First-principles data

We ran r²SCAN + SOC on holes in YCl3 [C2/m] and found that its Seebeck coefficient at 600 K (doping 1e+18 per cm³) is 719 μV/K, its Seebeck coefficient at 600 K (doping 1e+19 per cm³) is 521 μV/K, its Seebeck coefficient at 600 K (doping 1e+20 per cm³) is 325 μV/K and its Seebeck coefficient at 600 K (doping 1e+21 per cm³) is 145 μV/K.
When NbMn2Te6 [C2/m] (+0.8% equibiaxial strain in (010)) is calculated with rVV10, the longest distance from Mn to its first shell of neighbours is 2.750 Å and the strain normal to the (010) plane is -0.244 %.